According to r²SCAN+rVV10, Ba3AgUS6 (R-3c, No. 167) has a 1D u_rms(Ag) at 298 K of 0.390 Å, a 1D u_rms(Ba) at 298 K of 0.113 Å, a 1D u_rms(U) at 298 K of 0.087 Å and a 1D u_rms(S) at 298 K of 0.122 Å.